r²SCAN+rVV10 shifted to the HSE06 gap gives NdDy2In3Se6 in C2/m a nb(589 nm) of 3.30, a refractive index na at 589 nm of 3.30 and a refractive index at 589 nm normal to the ab plane of 3.69.
MACE-MPA-0 (machine-learned potential) predicts that TiCuB in Cmcm (-1.5% biaxial strain in the (001) plane) (remark: without LO-TO splitting) has a highest phonon wavenumber at q = 0 (without LO–TO splitting) of 714 cm-1.
r²SCAN predicts that MgZrIrAl in F-43m has a formation enthalpy of -0.73 eV atom⁻¹.
HSE predicts that Cs3Hg2NiF9 in P-3m1 has a max. abs. magnetic moment per Ni atom (within atomic spheres) of 1.76 Bohr magnetons.
r²SCAN gives Pb2ZrTiO6 in I4mm a formation enthalpy of -2.62 eV atom⁻¹.
r²SCAN predicts that Mg4GeS6 in Cc has a bulk modulus B0 of 39 GPa.
r²SCAN gives ScHfFeCo in P4mm a Re εr at 633 nm wavelength of 7.1 and an imaginary part of the relative permittivity at 633 nm of 20.
r²SCAN gives Nb2FeNiSn2 in I-42d a niobium 4d occupation number per atom of 4.3, a VBM-referenced center of mass of the occupied Nb 4d partial DOS of -2.04 eV, an iron 3d occupation number per atom of 7.0, a VBM-referenced center of mass of the occupied Fe 3d partial DOS of -1.27 eV, a nickel 3d occupation number per atom of 8.8 and a VBM-referenced center of mass of the occupied Ni 3d partial DOS of -2.37 eV.
r²SCAN+rVV10 predicts that Ba2SeBr2 in R-3m has a formation enthalpy of -2.39 eV atom⁻¹.
r²SCAN predicts that CaZrN2 in Imma has an average volume per atom of 13.1 A^3/atom.
r²SCAN+U shifted to the HSE06 gap predicts that LiFe(PO4)(OH) in P-1 has a refractive index in the long-wavelength limit of 1.78, an optical dielectric constant of 3.17, a refractive index at 589 nm of 1.82, a long-wavelength Δn of 0.058, a Δn at 589 nm of 0.070 and a constringence of 23. As measured, it has a refractive index of 1.807 (tavorite, at 589 nm, mean index, natural mineral, minor Mn).
r²SCAN + SOC predicts that electrons in SrMgF4 in Cmc21 has a Seebeck coefficient at 300 K and a carrier concentration of 1e+18 cm⁻³ of -421 μV/K, a Seebeck coefficient at 300 K and a carrier concentration of 1e+19 cm⁻³ of -229 μV/K and a Seebeck coefficient at 300 K and a carrier concentration of 1e+20 cm⁻³ of -77 μV/K.
PBEsol + SOC predicts that AsTe in Fm-3m has a plasma frequency of 11.1 eV, a root-mean-square Fermi velocity of 1.54 ×10⁶ m/s, a total density of states at EF (spin up + spin down) of 0.50 per eV per atom, a total e–ph coupling constant of 0.92, an electron–phonon transport coupling constant λtr of 1.19 and a phonon energy at which the cumulative transport electron-phonon coupling reaches half its total of 12 meV.
HSE predicts that Cd vacancy in CdInPSe in R3m (remark: further charges may be stable) has a transition level ε(2+/−) measured from the VBM of 0.27 eV, a transition level ε(2+/−) measured down from the CBM of 1.09 eV, a transition level ε(−/2−) measured from the VBM of 0.90 eV and a transition level ε(−/2−) measured down from the CBM of 0.47 eV.
LDA gives the ThCr2Si2C(102) surface in P4/mmm (no spin) a surface energy of 2.36 J/m^2.
r²SCAN predicts that Y2Cu2Zn in P4/mbm has an average QTAIM atomic volume of Y of 16.4 Å³, an average QTAIM atomic volume of Cu of 21.4 Å³ and an average QTAIM atomic volume of Zn of 24.3 Å³.